crystal & space group & functional & result \\
\hline
LaPt3P & P4/nmm & r²SCAN & cell volume V (10 atoms) 184.7 Å³; volume per atom 18.47 Å³ \\
Ca4SnSe2S3 & Cmcm & r²SCAN & cell volume V 985.6 Å³; number of atoms in the cell 40 \\
CdPbSn2Be2Se6 & Pm & GGA-PBEsol & cell volume V 305.1 Å³; number of atoms in the cell 12 \\
InGeTe2 & Imma & PET-MAD-S 1.6 (machine-learned potential) & cell volume V 910.5 Å³; number of formula units Z 8 \\
In5GaAl4P10 & Pm & MACE-MPA-0+D3(BJ) (machine-learned potential) & cell volume V 458.5 Å³; number of formula units Z 1; volume per atom 22.92 Å³ \\
Hf4InGa & C2/m & GGA-PBEsol & cell volume V 243.7 Å³; number of formula units Z 2 \\
NaSb & P21/c & AM05 & cell volume V 474.9 Å³; number of atoms in the cell 16 \\
Li3Sb & P4/mmm & PET-MAD-S 1.6 (machine-learned potential) & cell volume V 76.08 Å³; number of formula units Z 1 \\